Simulation summary

formula & symmetry & theory & result \\
\hline
Na$_{2}$S$_{2}$Sr & P-3m1, trigonal & DFT-PBEsol & volume of the conventional unit cell (5 atoms) 121.1 Å³ \\
LiO$_{4}$RbW & P31c, trigonal & DFT (r2SCAN) & cell volume V (Z = 2) 254.7 Å³ \\
B$_{3}$BaC$_{2}$N & C2, monoclinic & DFT (r2SCAN) & volume of the unit cell (Z = 2) 186.9 Å³ \\
AlAuS$_{2}$ & P2/c, monoclinic & DFT-PBEsol & conventional cell volume (Z = 2) 147.4 Å³ \\
IIn & Pm-3m, cubic & HSEsol & volume of the unit cell (2 atoms) 70.20 Å³ \\
SiTeY$_{2}$ & I4$_{1}$/amd, tetragonal & DFT (r2SCAN) & unit cell volume (Z = 4) 440.6 Å³ \\
BiGa$_{2}$Sm$_{5}$ & I4/mcm, tetragonal & DFT (r2SCAN) & unit cell volume 913.0 Å³; number of atoms in the cell 32; volume per atom 28.53 Å³ \\
CsGeIO$_{6}$ & P312, trigonal & SevenNet-0 (machine-learned potential) & unit cell volume (9 atoms) 157.3 Å³; volume per atom 17.48 Å³ \\
AgF$_{4}$La & P4/mmm, tetragonal & DFT (r2SCAN) & volume of the conventional unit cell 95.21 Å³; number of atoms in the cell 6 \\
orthorhombic Ba2SiO4 & Pnma & r2SCAN+rVV10 & unit-cell volume (28 atoms) 440.4 Å³ \\
rutile-type IrO$_{2}$ & - & WC & volume of the conventional unit cell (Z = 2) 63.66 Å³; volume per atom 10.61 Å³ \\
Ga$_{3}$InN$_{4}$ & P3m1, trigonal & DFT (r2SCAN) & volume of the unit cell 199.1 Å³; number of formula units Z 2; volume per atom 12.44 Å³ \\
GaRhZr & P6$_{3}$/mmc, hexagonal & DFT-PBEsol & unit-cell volume 96.14 Å³; number of atoms in the cell 6 \\
AlBN$_{2}$ & R3m, rhombohedral & DFT-PBEsol & unit cell volume (hexagonal axes, 12 atoms) 98.69 Å³; volume per atom 8.224 Å³ \\
LuSc3O6 & R3 & DFT (r2SCAN) & cell volume (hexagonal axes, 30 atoms) 363.6 Å³ \\
BaNaSb & P4/nmm, tetragonal & r2SCAN+rVV10 & unit-cell volume 209.6 Å³; number of formula units Z 2; volume per atom 34.93 Å³ \\
NbO$_{4}$Tl$_{3}$ & Imm2, orthorhombic & DFT (r2SCAN) & unit-cell volume (16 atoms) 342.7 Å³; volume per atom 21.42 Å³ \\
AgO$_{48}$Sr$_{23}$TcW$_{7}$ & P-1, triclinic & r2SCANh & cell volume 1167 Å³; number of formula units Z 1 \\
Rn & P6$_{3}$/mmc, hexagonal & DFT (LDA) & unit cell volume (2 atoms) 109.5 Å³ \\
CuAu-ordered AlAs$_{2}$Ga & - & MACE-MPA-0 (machine-learned potential) & unit-cell volume 94.22 Å³; number of atoms in the cell 4; volume per atom 23.56 Å³ \\
Co4NiCu2 & R3m & EAM (force field) & unit cell volume (hexagonal axes, 21 atoms) 236.9 Å³ \\
AlBaGa$_{26}$NbO$_{5}$Ti$_{8}$ & I4mm, tetragonal & DFT (r2SCAN) & cell volume V (84 atoms) 1245 Å³ \\
CaCoGa$_{4}$Ni$_{2}$ & R-3m, rhombohedral & r2SCAN+rVV10 & cell volume V (hexagonal axes, Z = 3) 369.5 Å³ \\
Fe6PbCSn3 & P63/mmc & DFT-PBE & conventional cell volume 341.0 Å³; number of formula units Z 2 \\
BaO$_{9}$Sr$_{2}$Ti$_{3}$ & P3m1, trigonal & MACE-MPA-0 (machine-learned potential) & conventional cell volume (Z = 1) 190.9 Å³ \\
Bi$_{2}$IrTe$_{6}$V & P2$_{1}$/c, monoclinic & r2SCAN+rVV10 & unit cell volume 1155 Å³; number of atoms in the cell 40 \\
Cu$_{2}$InMg$_{4}$ & R-3m, rhombohedral & DFT (r2SCAN) & unit-cell volume (hexagonal axes) 391.5 Å³; number of atoms in the cell 21 \\
wurtz-stannite Ag$_{2}$GeHgS$_{4}$ & Pmn2$_{1}$, orthorhombic & DFT-PBEsol & unit-cell volume (Z = 2) 360.0 Å³; volume per atom 22.50 Å³ \\
Cu$_{2}$H$_{2}$Pd & I4/mmm, tetragonal & DFT (r2SCAN) & volume of the conventional unit cell 88.30 Å³; number of atoms in the cell 10; volume per atom 8.830 Å³ \\
Ca$_{2}$FeNbO$_{6}$ & P2$_{1}$/c, monoclinic & DFT-PBE & unit cell volume (20 atoms) 238.8 Å³ \\
Cl$_{3}$NaV & Pnma, orthorhombic & r2SCAN+rVV10 & volume of the unit cell (20 atoms) 410.4 Å³ \\
Mo2Ru3Al & Cmmm & hybrid DFT (HSE06) & volume of the unit cell (12 atoms) 167.4 Å³ \\